First-principles data

At the r2SCAN level, monoclinic ZnVTi (space group P2₁/m) shows a fractional change in magnetic moment per fractional change in volume of 3.10 and a B of 112 GPa. According to r2SCAN+rVV10, hexagonal ordered Rb₂K₀.₅Na₀.₅Bi (space group P6̄m2) has a convex hull distance ΔE_hull of 12 meV per atom, a cohesion energy of 1.80 eV/atom, a density of 3.77 g/cm3 and a heat of formation with spin-orbit effects included of -0.485 eV/atom. At the r2SCAN level, monoclinic Ir₂Ru₂Ni (space group C2/c) shows a N(E_F) including spin-orbit coupling of 1.06 per eV per atom and a cohesive energy with SOC of 5.90 eV/atom. At the r2SCAN level, LaFe2Si2 (space group I4/mmm) shows a mean atomic volume of 17 A^3/atom. At the r2SCAN+rVV10 level, melt-quenched amorphous ZnO-ZrO₂ (molar ratio 70:30) (remark: a learned potential made the glass) shows a κ_min (Cahill-Pohl, 300 K) of 0.99 W/mK, a high-temperature limit of the Cahill-Pohl minimum thermal conductivity of 1.1 W/mK, a longitudinal wave velocity of 5.44 km/s and a transverse acoustic velocity of 2.69 km/s. According to LDA, PdTl2F6 (space group P-3m1) has a Debye temperature derived from elastic moduli of 213.3 K. At the r2SCAN+U shifted to the HSE06 gap level, Ag2Ni3(HPO4)(PO4)2 (space group Ima2) shows a refractive index along the a axis at 589 nm of 1.84, a refractive index at 589 nm for light polarized along b of 1.82 and a n (E ∥ c, λ = 589 nm) of 1.80. According to r2SCAN, La6NiZn5 (space group Immm) has a DOS at E_F of 0.69 per eV per atom. According to r2SCAN, V6AuAl5 (space group Immm) has a d_NN(Au–Al) of 2.61 Å, a d_NN(V–Al) of 2.65 Å and a smallest vanadium–vanadium separation d_min of 2.65 Å. According to r2SCAN, orthorhombic CuYPbO₃ (space group Cmcm) has an effective mass of electrons of 0.77 m₀. At the r2SCAN level, hexagonal Ni₃Co₃Mo (space group P6₃/mmc) shows a largest local moment of 2.16 μB, a saturation magnetic polarisation J_s of 0.95 T, an absolute spin polarisation at the Fermi level of 4 % and a ferromagnetic stabilization energy relative to the lowest competing magnetic order of 10 meV per magnetic atom. According to r2SCAN, monoclinic AuFeLa₄ (space group C2/c) has a mean sphere-integrated spin moment per Fe atom of 2.33 μB. At the r2SCAN level, trigonal Ga₂PtRh₂ (space group P3̄m1) shows an ε″ (interband, 0.5 eV) of 37, an ε″ (interband, 0.75 eV) of 26, an ε″ (interband, 1 eV) of 18, an ε″ (interband, 1.25 eV) of 16, an ε″ (interband, 1.5 eV) of 17 and an ε″ (interband, 2 eV) of 17. According to Boltzmann equation in r2SCAN+rVV10, tetragonal In₂CuAgSe₄ (space group I4̄) has a fractional contribution of intermode tunnelling to κ_ph at T = 300 K from the phonon Boltzmann equation in r2SCAN of 6.07 %, a max/min LTC anisotropy at 300 K (DFT-r2SCAN + BTE) of 1.15, a κ_lat along the lowest-conductivity axis (T = 300 K, BTE, r²SCAN) of 1.65 W/mK, a mean relative spectral width of the phonon modes at 300 K from Boltzmann transport theory at the r²SCAN level of 4.18 % and an isotropically averaged lattice contribution to the thermal conductivity at 300 K (vdW-corrected r2SCAN) of 1.81 W/mK. At the r2SCAN level, β-CrHgO₄ (temperature: 300 K) shows a frequency at which the normalised accumulated lattice thermal conductivity reaches 50% of 44 cm^-1 and a frequency at which the normalised accumulated lattice thermal conductivity reaches 90% of 331 cm^-1. According to HSE06+D3, trigonal AlZnNOF₆ (space group P3) has a mean atomic volume of 13 A^3/atom. At the r2SCAN level, rhombohedral Cr₃NiS₆ (space group R3̄) (temperature: 300 K) shows a heat-carrier mean free path (median) of 33 nm, a median group speed of heat-conducting phonon modes of 3.1 km/s and a median lifetime of heat-carrying phonons of 10 ps. At the BEEF-vdW level, tetragonal SnHgAgCuTe₄ (space group I4̄) (+2.25% equibiaxial strain in (001), other strain components zero) shows an energy difference ΔE with respect to the unstrained lattice of 7.950 meV per atom and an avg. in-plane stress (+ = tension) of 1.604 GPa. According to r2SCAN, tetragonal Pt₅Ni₂RuTi₂ (space group P4/mmm) has a mean atomic volume of 14 A^3/atom. At the r2SCAN level, the (111) face of cubic Ir₂Ti₄O (space group Fd3̄m) (alternate slab termination) shows a specific surface energy of 2.3 J m-2. According to r2SCAN, Lu_{In} (10-fold site) in tetragonal InTe (space group I4/mcm) (1/16 substitution) (remark: doubtful: the cell's symmetry or starting geometry may have kept it from a lower structure) has an energy of substitution of -0.9 eV. At the r2SCAN level, orthorhombic Rh₄La₃Sb₄ (space group Immm) shows a mean La Bader volume of 22.5 Å³, a mean Rh Bader volume of 22.5 Å³ and a mean Sb Bader volume of 25.4 Å³. According to r2SCAN+rVV10, the (012) surface of CaMgCd2S4 (space group Pc) has a specific surface energy of 0.6 J m-2. According to r2SCAN, tetragonal Rh₉W₂Mg (space group P4/mmm) has a W 5d orbital occupancy per atom of 4.7, a barycentre of the filled part of the W 5d band referenced to the Fermi energy of -3.59 eV, a Rh 4d orbital occupancy per atom of 8.2 and a barycentre of the filled part of the Rh 4d band referenced to the Fermi energy of -3.01 eV. According to r2SCAN+rVV10, trigonal LaSr₂Sb₂ (space group P3̄m1) has a plasma frequency of 1.80 eV, a root-mean-square Fermi velocity of 3.25 ×10⁵ m/s, a figure of merit ρ_0λ of 51.7 ×10⁻¹⁶ Ω m², an ω_p,min of 1.54 eV, a largest principal plasma frequency of 1.91 eV and an electrical resistivity times electron mean free path (ρ·λ) for transport along the best axis of 46.7 ×10⁻¹⁶ Ω m². According to r2SCAN, hexagonal Al₃RhZr₃Ge₂ (space group P6̄2m) has a real permittivity ε′ at 633 nm of 3.5 and an imaginary dielectric function ε_2(633 nm) of 23. At the HSE06 level, the (101̄0) face of trigonal Ti₂HfSr₃O₉ (space group P3̄m1) (top layer a half-occupied layer of O, then SrTiO, 2 O and SrHfO, from the bulk band edges) shows a surface electron affinity (EA) of 3.6 eV. At the r2SCAN level, orthorhombic PtRhFe₂ (space group Cmmm) shows a DOS at E_F of 0.54 per eV per atom. According to r2SCAN+rVV10, the (001) face of orthorhombic In₅Ba₂P₅ (space group Pnma) (top layer P, then In) has an azimuthally averaged tensile surface stress of 0.2 N/m. According to r2SCAN+rVV10, orthorhombic BiHSe₂O₆ (space group Cmc2₁) has a zz component of the Bi electric-field-gradient tensor in its principal axis system of -40.9 ×10²¹ V/m², an EFG asymmetry parameter η at the Bi site of 0.13, an unsigned quadrupole coupling constant (QCC) of Bi of 417 MHz, a highest pure quadrupole resonance frequency of bismuth of 69.4 MHz, a zz component of the H electric-field-gradient tensor in its principal axis system of 4.10 ×10²¹ V/m² and an EFG asymmetry parameter η at the H site of 0.11. At the r2SCAN+D3(BJ) level, monoclinic C₆F₄I₂ (space group P2₁/c) (at 1.5 GPa) shows a computed E_g^dir of 3.254 eV. At the PBEsol level, orthorhombic ordered In₀.₇₅Al₀.₂₅Sb₀.₂₅P₀.₇₅ (space group Pmm2) shows a mean atomic volume of 26 A^3/atom.